Q: What does r2SCAN+U, harmonic, at constant volume give for columbite-type ZnV2O6?
A: The phonon heat capacity at 298 K in the harmonic approximation (r2SCAN+U) is 162.9 J/(mol K).

Task: estimate the r²SCAN result for Ta3Rh2Pt3 [Immm, no. 71].
Answer: E_hull 53 meV per atom, cohesive energy of the solid 7.14 eV per atom, Fermi-level density of states 0.60 per eV per atom, unrenormalized Sommerfeld coefficient γ_0 11.36 mJ/(mol K²), ρ 17.75 g/cm^3 and formation enthalpy with spin-orbit coupling -0.661 eV per atom

Task: estimate the r²SCAN result for Nb2Fe3Zn [P63/mmc].
Answer: E_hull 22 meV per atom, cohesive energy of the solid 4.78 eV per atom, Fermi-level density of states 0.84 per eV per atom, unrenormalized Sommerfeld coefficient γ_0 11.88 mJ/(mol K²) and ρ 8.42 g/cm^3

Q: What does r²SCAN give for RbHSO4 [P2_1/c, no. 14]?
A: The 50 K vibrational entropy is 28.0 J/(mol K), the 100 K vibrational entropy is 65.8 J/(mol K), the 200 K vibrational entropy is 117.6 J/(mol K), the 298 K vibrational entropy is 156.8 J/(mol K), the 600 K vibrational entropy is 243.6 J/(mol K) and the 1000 K vibrational entropy is 319.9 J/(mol K).

Q: What does r²SCAN give for Pd2Zn?
A: The relative formation volume ΔV_f/V_elements is -2.96 %, the formation enthalpy ΔH_f is -141.6 kJ/mol, the energy relative to the lowest-energy decomposition products is -25.2 kJ/mol, the Young's modulus E is 145 GPa, the incompressibility is 165 GPa and the shear modulus is 54 GPa.

Q: What does r²SCAN give for ScPtSi3 [Cmmm, no. 65]?
A: The E_hull is 91 meV per atom, the cohesive energy of the solid is 5.41 eV per atom, the Fermi-level density of states is 0.24 per eV per atom, the unrenormalized Sommerfeld coefficient γ_0 is 2.80 mJ/(mol K²), the ρ is 6.37 g/cm^3 and the formation enthalpy with spin-orbit coupling is -0.670 eV per atom.

Q: What does r²SCAN give for amorphous Fe-Ni-B (21 at.% Ni and 15 at.% B, balance Fe) (remark: a learned potential made the glass)?
A: The S_vib at T = 300 K is 3.20 k_B per atom and the zero-point energy per atom is 44.9 meV per atom.

Task: estimate the r2SCAN+rVV10 result for Rb2Pa2PuSe6 [C2/m, no. 12].
Answer: E_hull 26 meV per atom, cohesive energy of the solid 4.89 eV per atom, Fermi-level density of states 0.37 per eV per atom, unrenormalized Sommerfeld coefficient γ_0 9.5 mJ/(mol K²), ρ 5.96 g/cm^3 and formation enthalpy with spin-orbit coupling -1.662 eV per atom

Task: estimate the PBEsol+DMFT result for SrCaNb2O6 [P4/mmm, no. 123] (1 + 1 superlattice).
Answer: coefficient of the T-linear term in the electronic heat capacity 8.39 mJ/(mol K²)

Task: estimate the r²SCAN result for Sc3Pd2In [P4/mmm, no. 123].
Answer: E_hull 20 meV per atom, cohesive energy of the solid 4.57 eV per atom, Fermi-level density of states 0.59 per eV per atom, unrenormalized Sommerfeld coefficient γ_0 8.34 mJ/(mol K²) and ρ 6.59 g/cm^3

Task: estimate the PET-OMAD-S (machine-learned potential) result for VRuRhPt [Pmmm, no. 47].
Answer: lowest ω_opt(Γ) (< 0 if imaginary) 87.30 1/cm, mean coefficient of linear thermal expansion at T = 300 K 8.458 ×10⁻⁶ K⁻¹, macroscopic Grüneisen parameter at 300 K 2.436, heat capacity at 300 K under constant pressure 95.44 J/(mol K) and entropy at 298.15 K 124.24 J/(mol K)

Q: What does PBEsol+DMFT give for 1T-PdSe2 [P-3m1]?
A: The coefficient of the T-linear term in the electronic heat capacity is 3.096 mJ/(mol K²).